Calculated properties

HfNb2N3 (space group P-6m2) | DFT (r2SCAN) | unit-cell volume (12 atoms): 131.4 Å³
ZrRuNiIn (space group F-43m) | DFT-PBEsol | unit-cell volume (Z = 4): 255.0 Å³ | volume per atom: 15.94 Å³
trigonal Ga3PSb2 (space group P3m1) | HISS+SOC | unit-cell volume (12 atoms): 305.1 Å³ | volume per atom: 25.43 Å³
NaAgC2 (space group P42/mmc) | PET-OMAD-S (machine-learned potential) | unit-cell volume (Z = 2): 169.5 Å³
Ta2TeO8 (space group C2/m) | DFT (r2SCAN) | unit-cell volume: 321.2 Å³ | number of atoms in the cell: 22
monoclinic Pb3CGe2 (space group Cm) | DFT-PBEsol | unit-cell volume (Z = 4): 644.7 Å³
CoCu2Ga2 (space group I4/mmm) | DFT (r2SCAN) | unit-cell volume: 121.5 Å³ | number of formula units Z: 2
paratellurite (tellurium dioxide) | revTPSS | unit-cell volume (12 atoms): 176.4 Å³
orthorhombic SrIrFeGe2 (space group F222) | DFT-PBEsol (remark: doubtful: it relaxed to a cell whose proportions differ from the given one's by over 8%) | unit-cell volume: 358.9 Å³ | number of atoms in the cell: 20
orthorhombic MgCoO2 (space group Pmn21) | DFT-PBEsol | unit-cell volume: 92.53 Å³ | number of atoms in the cell: 8
rhombohedral In2Al5P7 (space group R3m) | PET-OMAD-S (machine-learned potential) | unit-cell volume (hexagonal axes): 915.1 Å³ | number of formula units Z: 3
cubic Zr3Ge (space group Pm-3m) | mBEEF | unit-cell volume (Z = 1): 79.62 Å³
Nb3Cr (space group Pm-3n) | DFT (r2SCAN) | unit-cell volume: 137.8 Å³ | number of formula units Z: 2 | volume per atom: 17.23 Å³
Ga5P2As3 (space group R3m) | SevenNet-l3i5+D3(BJ) (machine-learned potential) | unit-cell volume (hexagonal axes): 648.8 Å³ | number of atoms in the cell: 30 | volume per atom: 21.63 Å³
orthorhombic TiRhSi2 (space group Pnma) | DFT (r2SCAN) | unit-cell volume (16 atoms): 224.5 Å³
rhombohedral Ga4AlPAs4 (space group R3m) | DFT (r2SCAN) | unit-cell volume (hexagonal axes): 668.1 Å³ | number of atoms in the cell: 30
rhombohedral SiB2CS2 (space group R3m) | r2SCAN+rVV10 | unit-cell volume (hexagonal axes, 18 atoms): 228.8 Å³
orthorhombic Sc3InO2 (space group Pmmn) | r2SCAN+rVV10 | unit-cell volume (12 atoms): 213.2 Å³
tetragonal YSc2SnC (space group P4/mmm) | DFT-PBEsol | unit-cell volume: 97.89 Å³ | number of formula units Z: 1
Ti4Ta2NbMo2 (space group P-1) | DFT (r2SCAN) | unit-cell volume (9 atoms): 152.3 Å³
trigonal In3NPAs (space group P3m1) | PET-MAD-S 1.6 (machine-learned potential) | unit-cell volume (Z = 1): 137.2 Å³
Cu3Sn4 (space group C2/m) | DFT-PBEsol | unit-cell volume (Z = 2): 275.7 Å³
tetragonal Y2TiAlO6 (space group P4/mmm) | DFT-PBEsol | unit-cell volume (Z = 1): 106.7 Å³ | volume per atom: 10.67 Å³
tetragonal InGaBi2 (space group P-4m2) | DFT-PBEsol | unit-cell volume: 109.4 Å³ | number of formula units Z: 1